Calculated properties

- Ru4V3Zr (P4/mmm): DFT-PBEsol (remark: another spin order may be lower) net magnetic moment 1.82 μB per formula unit
- LiAlPo2 (I-42d): HSEsol net magnetic moment 0.00 μB per formula unit
- Pt5Cr (P4/mmm): MS1 (remark: doubtful: the cells may differ in a second way, such as a distortion that only some of them made, so their differences needn't come from the stated change; another spin order may be lower) magnetic moment 1.18 μB per formula unit
- U2Mn3FeGe4 (P4/nmm): DFT-r2SCAN (remark: the magnetic order is undecided) total magnetic moment 8.63 μB/formula unit
- VSbO5 (C2/c): r2SCAN+rVV10 total magnetic moment 0.00 μB per formula unit
- NiNa2O3 (C2/m): DFT-PBE total spin moment per formula unit 0.00 μB
- RuSi2O7 (P2): r2SCAN+rVV10 total spin moment per formula unit 0.00 μB
- NpCs2F6 (P-3m1): DFT-r2SCAN magnetic moment 0.00 μB/formula unit
- Bi2AuCuNa4 (C2/m): r2SCAN+rVV10 magnetic moment per formula unit 0.00 μB
- CuAsSe2 (P3m1): r2SCAN+rVV10 magnetic moment 0.00 μB/formula unit
- Ga8As7P (F-43m): DFT-r2SCAN net magnetic moment 0.00 μB/formula unit
- Ti3SiN (Cmcm): DFT-r2SCAN magnetic moment 0.00 μB per formula unit
- La2Dy2Ge2O (I4/mmm): DFT-PBEsol (remark: another spin order may be lower) total spin moment per formula unit 8.61 μB
- CrGe2 (I4/mcm): DFT-r2SCAN total magnetic moment per formula unit 0.00 μ_B
- HgCuRbTe2 (I-4m2): HSEsol total spin moment 0.00 μB per formula unit
- α-salt of tartar: rev-vdW-DF2 magnetic moment 0.00 μB/formula unit
- Ti7O3 (P63): DFT-PBEsol total spin moment per formula unit 0.00 μB
- Pb2Cd2TbNa3 (Fmm2): DFT-r2SCAN (remark: 4f moments left out) net magnetic moment 0.00 μB/formula unit
- copper(II) niobate (C2): r2SCAN+U total magnetic moment per formula unit 1.00 μ_B
- Be2Ru (I4/mmm): DFT-r2SCAN net moment 0.00 μB/formula unit
- cobalt(II,III) sulfide (Fd-3m): PBE+D3 (remark: D3 may have made this false) magnetic moment per formula unit 0.00 μB
- SnHgCs2 (Cmcm): DFT-PBE magnetic moment 0.00 μB per formula unit
- Ru2FeThB2 (P-6m2): DFT-r2SCAN magnetic moment 0.2 μB/formula unit
- BaNi2Ge (Pmmn): DFT-r2SCAN total magnetic moment per formula unit 0.3 μ_B
- Mn3Hf2Ge4 (Fmmm): DFT-r2SCAN total magnetic moment 5.60 μB/formula unit
- B19 AuTi (Pmma): DFT-HSE06 (remark: other calculations of this phase find no net moment) net moment 1.31 μB/formula unit
- HgZr2C (P63/mmc): DFT-PBEsol net moment per formula unit 0.00 μB
- PrIrSi (I41md): DFT-r2SCAN (remark: 4f moments left out) total spin moment 0.00 μB/formula unit
- V5W16MoSnSb (I4mm): DFT-r2SCAN magnetic moment 0.00 μB per formula unit
- SnNiSc (Pnma): DFT-PBE net magnetic moment 0.00 μB/formula unit
- Ba2MnO6H6 (P21/c): r2SCAN+U magnetic moment 0.00 μB/formula unit
- Nb4TcSb (P3m1): DFT-PBEsol net moment per formula unit 0.00 μB